{"formula": "orthorhombic Li2GeSe3", "sg": "Amm2", "xc": "r2SCAN", "total spin moment [μB per formula unit]": 0.00}
{"formula": "orthorhombic InCr2As3", "sg": "P21212", "xc": "r²SCAN+rVV10", "remark": "the magnetic order is undecided", "net magnetic moment [μB per formula unit]": 3.08}